Q: What does r2SCAN+U give for TlAgNpCl6 (P-31c)?
A: The 5f orbital population per Np atom (occupied states) is 3.8, the DOS-weighted average of E − E_VBM over occupied Np 5f states is -1.58 eV, the 3p orbital population per Cl atom (occupied states) is 5.4 and the DOS-weighted average of E − E_VBM over occupied Cl 3p states is -2.49 eV.

Q: What does r2SCAN+rVV10 give for Ba10N5Cl4F (R-3m)?
A: The 2p orbital population per F atom (occupied states) is 5.7 and the DOS-weighted average of E − E_VBM over occupied F 2p states is -5.79 eV.

Q: What does r²SCAN give for LaCu2Au (Cmcm)?
A: The 5d orbital population per La atom (occupied states) is 2.4, the lanthanum 5d band centre (filled states only, Fermi level at zero) is -2.75 eV, the 4f orbital population per La atom (occupied states) is 0.2, the lanthanum 4f band centre (filled states only, Fermi level at zero) is -2.31 eV, the 3d orbital population per Cu atom (occupied states) is 9.7 and the copper 3d band centre (filled states only, Fermi level at zero) is -2.90 eV.

Task: estimate the r2SCAN+rVV10 result for C6H6N2O (P21/c).
Answer: 2p orbital population per N atom (occupied states) 3.9 and DOS-weighted average of E − E_VBM over occupied N 2p states -4.10 eV